DFT results

tetragonal Cu9Zn2Ga [P4/mmm]; r2SCAN; unscreened plasma energy of free electrons 8.35 eV; least unscreened plasma energy over polarisations 8.15 eV; lowest plasmon 12.29 eV; plasmonic quality −ε1/ε2 at 633 nm 3.1; sunlight absorbed by an opaque piece 18 %; daylight through a 10 nm film 46 %
CuSeS [Pmn21]; r2SCAN; unscreened plasma energy of free electrons 4.74 eV; least unscreened plasma energy over polarisations 4.03 eV; lowest plasmon 19.61 eV; sunlight absorbed by an opaque piece 52 %; daylight through a 10 nm film 67 %; width of hyperbolic range 0.00 eV